| crystal | symmetry | system | lab value | functional | result |
|---|---|---|---|---|---|
| cubic In2O3 | - | - | band gap = 2.8 eV (indirect) | GW (G₀W₀@r²SCAN) | calculated energy gap 2.86 eV |
| Mg3Sr2O5 | Immm, #71 | uniaxial strain ∥ [001]: +1.6% | - | HISS | calculated minimum direct band gap 4.220 eV; E(ε) − E(0) 2.003 meV/atom; longitudinal stress in uniaxial tension (+) or compression (−) 3.102 GPa |
| YCr2Fe10 | Immm | - | - | DFT (r2SCAN) | density of states at the Fermi level 0.51 per eV per atom |
| FeLi2SiO4 | Pmn2_1, #31 | - | - | r²SCAN+U | phonon free energy Fph(50 K) 84 meV/atom; phonon free energy Fph(100 K) 83 meV/atom; phonon free energy Fph(200 K) 77 meV/atom; phonon free energy Fph(298 K) 65 meV/atom; phonon free energy Fph(600 K) -5 meV/atom; phonon free energy Fph(1000 K) -151 meV/atom |